Computed values

At the r²SCAN, harmonic level, orthorhombic scandium tungstate (Sc2W3O12) shows an ω_upper/ω_lower of the lowest phonon gap (r2SCAN, 1 if none) of 1.1, a ZPVE (r²SCAN) of 71.3 meV atom⁻¹ and a r²SCAN-calculated S_vib at 298 K of 389 J/(mol K).
At the r²SCAN, harmonic level, Pr2MgNiO6 (space group R-3) (element: Ni) shows an ω_upper/ω_lower of the lowest phonon gap (r2SCAN, 1 if none) of 1.11, a ZPVE (r²SCAN) of 66.4 meV atom⁻¹, a r²SCAN-calculated S_vib at 298 K of 192 J/(mol K), a nickel phonon band centre ωav (r2SCAN) of 381 cm-1, a Ni-sublattice mean force constant at the r2SCAN level of 600 N/m and a r2SCAN rms vibrational amplitude of Ni per Cartesian direction at 0 K of 0.0313 Å.
At the r²SCAN+rVV10, harmonic level, Hg2CdTe2Se (space group Cmc21) shows an ω_upper/ω_lower of the lowest phonon gap (r2SCAN, 1 if none) of 1.09, a ZPVE (r²SCAN) of 17.7 meV atom⁻¹ and a r²SCAN-calculated S_vib at 298 K of 307.2 J/(mol K).
According to r²SCAN+rVV10, harmonic, InSbS (space group Pnma) has an ω_upper/ω_lower of the lowest phonon gap (r2SCAN, 1 if none) of 1.33, a ZPVE (r²SCAN) of 28.1 meV atom⁻¹ and a r²SCAN-calculated S_vib at 298 K of 116.7 J/(mol K).
According to r²SCAN+rVV10, harmonic, Mo3CoP4 (space group P63/mmc) has an ω_upper/ω_lower of the lowest phonon gap (r2SCAN, 1 if none) of 1.07, a ZPVE (r²SCAN) of 52.5 meV atom⁻¹ and a r²SCAN-calculated S_vib at 298 K of 172.8 J/(mol K).
According to r²SCAN, harmonic, YMgCu4 (space group F-43m) has an ω_upper/ω_lower of the lowest phonon gap (r2SCAN, 1 if none) of 1, a ZPVE (r²SCAN) of 29.7 meV atom⁻¹ and a r²SCAN-calculated S_vib at 298 K of 201.6 J/(mol K).
According to r²SCAN, harmonic, BaTi4O9 (barium tetratitanate) (space group Pmmn) has an ω_upper/ω_lower of the lowest phonon gap (r2SCAN, 1 if none) of 1, a ZPVE (r²SCAN) of 68.4 meV atom⁻¹ and a r²SCAN-calculated S_vib at 298 K of 272 J/(mol K).
At the r²SCAN, harmonic level, Ta5Ga3 (space group I4/mcm) shows an ω_upper/ω_lower of the lowest phonon gap (r2SCAN, 1 if none) of 1.09, a ZPVE (r²SCAN) of 30.3 meV atom⁻¹ and a r²SCAN-calculated S_vib at 298 K of 271.2 J/(mol K).
At the r²SCAN, harmonic level, Zn2Be3Si5N10 (space group I-4) shows an ω_upper/ω_lower of the lowest phonon gap (r2SCAN, 1 if none) of 1.1, a ZPVE (r²SCAN) of 106.5 meV atom⁻¹ and a r²SCAN-calculated S_vib at 298 K of 190 J/(mol K).
According to r²SCAN, harmonic, Ba5Ga6O14 (space group Cmc21) has an ω_upper/ω_lower of the lowest phonon gap (r2SCAN, 1 if none) of 1.04, a ZPVE (r²SCAN) of 57.5 meV atom⁻¹ and a r²SCAN-calculated S_vib at 298 K of 608 J/(mol K).
At the r²SCAN, harmonic level, CuMg3O4 (space group I4/mcm) shows an ω_upper/ω_lower of the lowest phonon gap (r2SCAN, 1 if none) of 1, a ZPVE (r²SCAN) of 68.3 meV atom⁻¹ and a r²SCAN-calculated S_vib at 298 K of 124.8 J/(mol K).
At the r²SCAN, harmonic level, Cs3KHf2O6 (space group Ama2) shows an ω_upper/ω_lower of the lowest phonon gap (r2SCAN, 1 if none) of 1.07, a ZPVE (r²SCAN) of 45.2 meV atom⁻¹ and a r²SCAN-calculated S_vib at 298 K of 391 J/(mol K).